Compound	Symmetry	Case	Method	Remark	Electron band mass [m0]
ceria (CeO2)	Fm-3m	+1.5% biaxial strain in the (001) plane, other dimensions held	WC	doubtful	3.40